{"formula": "Y13Sc3", "sg": "Amm2", "xc": "r²SCAN", "plasma frequency ωp [eV]": 2.27, "Fermi velocity vF (rms) [×10⁵ m/s]": 2.73, "ρ0 × λ [×10⁻¹⁶ Ω m²]": 28.0, "lowest plasma frequency ωp [eV]": 2.15, "maximum Drude plasma frequency [eV]": 2.48, "ρ × λ (best axis) [×10⁻¹⁶ Ω m²]": 23.2}
{"formula": "Y2Cu4InGa3", "sg": "P-4m2", "xc": "r²SCAN", "Vzz(Y) [×10²¹ V/m²]": 3.15, "EFG asymmetry parameter η at the Y site": 0.15, "Vzz(In) [×10²¹ V/m²]": -7.68, "EFG asymmetry parameter η at the In site": 0.00, "magnitude of CQ(In) [MHz]": 143, "maximum indium nuclear quadrupole resonance (NQR) frequency [MHz]": 23.9}
{"formula": "SrAu3In4", "sg": "P4/mmm", "xc": "r²SCAN", "plasma frequency ωp [eV]": 5.97, "Fermi velocity vF (rms) [×10⁵ m/s]": 9.63, "ρ0 × λ [×10⁻¹⁶ Ω m²]": 13.7, "lowest plasma frequency ωp [eV]": 4.68, "maximum Drude plasma frequency [eV]": 6.52, "ρ × λ (best axis) [×10⁻¹⁶ Ω m²]": 11.3}
{"formula": "Y3Ir2Si", "sg": "Pnma", "xc": "r²SCAN", "ΔEf [eV/atom]": -0.9}
{"formula": "Cr3Si4", "sg": "I4/mmm", "xc": "PBEsol", "volume [Å3/atom]": 12}
{"formula": "Sr2IrPt3Al4", "sg": "P-4m2", "xc": "r²SCAN", "plasma energy ħω_p along a [eV]": 4.3, "c-axis plasma frequency [eV]": 3.5}
{"formula": "Cs2AgRhH6", "sg": "P-3m1", "xc": "G0W0+BSE", "energy of the lowest optically active exciton [eV]": 3.868, "refractive index n at 589 nm with electron-hole interaction": 1.965}
{"formula": "Sc6Ir5Sn", "sg": "Immm", "xc": "r²SCAN", "ε″ (interband, 0.5 eV)": 85, "ε″ (interband, 0.75 eV)": 103, "ε″ (interband, 1 eV)": 54, "ε″ (interband, 1.25 eV)": 27, "ε″ (interband, 1.5 eV)": 18, "ε″ (interband, 2 eV)": 9.3}
{"formula": "ZrWO4", "sg": "P-42_1m", "xc": "r²SCAN", "volume [Å3/atom]": 12}
{"formula": "Cs3ReCl2F6", "sg": "C2/m", "xc": "HSE06", "calculated direct gap Eg^dir [eV]": 2.00}
{"formula": "MoAg2", "sg": "Immm", "xc": "PBEsol", "incompressibility [GPa]": 166}
{"formula": "AlAs0.5P0.3125Sb0.1875/InxAl1−xP (x = 0.4375) heterostructure grown on GaAs(001)", "xc": "HSE06 + spin-orbit coupling", "valence band offset ΔEv (positive if lower in In0.4375Al0.5625P) [eV]": 0.537, "calculated energy gap of AlAs0.5P0.3125Sb0.1875 [eV]": 1.597, "calculated energy gap of In0.4375Al0.5625P [eV]": 2.177}
{"formula": "orthorhombic Ta3S2(010) deposited on cubic ZrW2(110)", "xc": "r²SCAN+rVV10", "ideal work of separation (W_sep) [J/m^2]": 2.50, "shortest distance across the interface [Å]": 2.42, "ΔΦ (Ta3S2 relative to ZrW2) [eV]": 0.85}
{"formula": "FeRuCuAl3", "sg": "I4/mmm", "xc": "r²SCAN", "ΔEf [eV/atom]": -0.4}
{"formula": "TaFePtPd", "sg": "I-4m2", "case": "+2% (001) biaxial strain, out-of-plane dimension fixed", "xc": "PET-OMat-S (machine-learned potential)", "lowest optical phonon frequency at Γ (imaginary shown as negative) [cm⁻¹]": 106.1}
{"formula": "rock-salt EuSe", "sg": "Fm-3m", "xc": "RPBE", "incompressibility [GPa]": 37, "expt.": "bulk modulus 52 GPa (cubic)"}